Calculations on Ba3ScSb2O9 (P-3m1) with r2SCAN meta-GGA yield an energy above hull of 60 meV/atom, a cohesive energy of 5.39 eV/atom, a states at Fermi level of 0.11 per eV per atom, an unenhanced Sommerfeld coefficient of 3.9 mJ/(mol K²), a density of 6.51 g/cm³ and a formation energy with spin-orbit coupling of -2.660 eV/atom. Calculations on tetragonal Sc4Rh5In (P4/mmm) with r2SCAN meta-GGA yield an energy above hull of 37 meV/atom, a cohesive energy of 5.55 eV/atom, a states at Fermi level of 0.22 per eV per atom, an unenhanced Sommerfeld coefficient of 5.1 mJ/(mol K²) and a density of 8.14 g/cm³. With r2SCAN meta-GGA, we obtain for Ac2MnSbS6 (P21/c) an energy above hull of 14 meV/atom, a cohesive energy of 4.63 eV/atom, a states at Fermi level of 0.12 per eV per atom, an unenhanced Sommerfeld coefficient of 2.9 mJ/(mol K²), a density of 5.68 g/cm³ and a formation energy with spin-orbit coupling of -1.565 eV/atom. Calculations on orthorhombic V3Rh (Immm) with r2SCAN meta-GGA yield an energy above hull of 70 meV/atom, a cohesive energy of 5.16 eV/atom, a states at Fermi level of 0.82 per eV per atom, an unenhanced Sommerfeld coefficient of 7.72 mJ/(mol K²) and a density of 8.01 g/cm³. In the lab, V3Rh (Pm-3n) shows a Sommerfeld coefficient of 10.04 mJ/(mol K²).